DFT results

Within GGA-PBE, Ta4Cu3Be2Al3 intermetallic [Amm2] is found to have a conventional cell volume of 332.9 Å³, a number of atoms in the cell of 24 and a volume per atom of 13.87 Å³.